Computed values

compound, space group, theory, remark, formation energy [eV per atom], experiment
monoclinic Y₆PtAs₂Se₃, "C2/m, monoclinic", r2SCAN, -, -1.9, -
rhombohedral Ba₃ScUS₆, "R3̄c, rhombohedral", r2SCAN+rVV10, -, -2.3, -
hexagonal La₃Ni₃Bi, "P6₃/m, hexagonal", r2SCAN, -, -0.6, -
cubic MnO₂, "Pa3̄, cubic", r2SCAN, -, -1.8, "MnO2 (pyrolusite, P42/mnm): formation enthalpy = -520 kJ/mol (298 K)"
monoclinic Ba₃(SeO₃)₂I₂, "C2/c, monoclinic", r2SCAN, -, -2.1, -
orthorhombic Hf₂Ni₃Ga₅, "Cmc2₁, orthorhombic", r2SCAN, -, -0.5, -
rhombohedral YInSe₃, "R3m, rhombohedral", r2SCAN+rVV10, -, -1.4, -
hexagonal SrPd₆As₄, "P6̄m2, hexagonal", r2SCAN, -, -0.5, -
monoclinic CaHfZrN₃, "C2/m, monoclinic", PBEsol, -, -1.8, -
NiPt4Al5, P3m1, PBEsol, -, -0.5, -
orthorhombic AuAlSSe, "I2₁2₁2₁, orthorhombic", SG4, -, -0.4, -
K2NbO3F, I4mm, RPA@r2SCAN, -, -2.8, -
rhombohedral Al₃MoO₆, "R3̄, rhombohedral", r2SCAN+U, -, -2.9, -
trigonal Ge₂Br, "P3̄m1, trigonal", rev-vdW-DF2, -, -0.2, -
orthorhombic Sr₃ScInSb₄, "Pmn2₁, orthorhombic", r2SCAN, -, -1.0, -
orthorhombic ordered Hf₀.₅Ti₁.₅Zr₂N, "Fmmm, orthorhombic", LDA, doubtful: it includes the strain energy of another functional's geometry, -1.0, -
tetragonal LiAgAl₂Se₄, "I4̄2m, tetragonal", LDA, doubtful: it includes the strain energy of another functional's geometry, -0.8, -
monoclinic CrS, -, optB88-vdW, -, -0.6, "formation enthalpy = -155.6 kJ/mol, or -0.8063 eV/atom (monoclinic, 298 K)"
trigonal BiBeO(PO₄), "P3₁, trigonal", r2SCAN, -, -2.3, -
orthorhombic CdSnS₃, "Pnma, orthorhombic", PBEsol+D3(BJ), doubtful: it includes the strain energy of another functional's geometry, -0.5, -
trigonal In₃Ga₃As₂Sb₄, "P3m1, trigonal", SevenNet-l3i5 (machine-learned potential), -, -0.1, -
Au3Bi, Pmmn, PBEsol, -, 0.0, -
monoclinic Au₇Ag₅, "C2/m, monoclinic", PBEsol, -, -0.1, -
tetragonal CuNi₄Zn₅, "P4/mmm, tetragonal", r2SCAN, -, -0.2, -